compound  symmetry  functional  result
triclinic Mg(AsF6)2  P-1  r²SCAN+rVV10  electron effective mass m* (in-plane) 0.91 m_0; n-type DOS effective mass 0.92 m_0; Nc at 300 K 2.2e+19 cm⁻³; gap to the next-higher conduction band 0.78 eV; effective hole mass 27 m_0; hole mass mh along the layers 23 m_0
monoclinic InTeI  P21/c  r²SCAN+rVV10  electron effective mass m* (in-plane) 0.67 m_0; n-type DOS effective mass 0.87 m_0; Nc at 300 K 2e+19 cm⁻³; gap to the next-higher conduction band 0.09 eV; effective hole mass 1.1 m_0; hole mass mh along the layers 1.2 m_0
monoclinic PbLa2Br8  C2/m  r²SCAN+rVV10  electron effective mass m* (in-plane) 5.5 m_0; n-type DOS effective mass 3.2 m_0; Nc at 300 K 1.5e+20 cm⁻³; gap to the next-higher conduction band 0.00 eV; effective hole mass 1.4 m_0; hole mass mh along the layers 0.91 m_0
triclinic C10H12CoNO7P  P-1  r²SCAN+rVV10  electron effective mass m* (in-plane) 3.3 m_0; n-type DOS effective mass 3.7 m_0; Nc at 300 K 1.8e+20 cm⁻³; spacing of the two lowest conduction bands in the spin channel of the CBM 0.00 eV; hole density-of-states effective mass 12 m_0; valence band effective density of states Nv at 300 K 1.1e+21 cm⁻³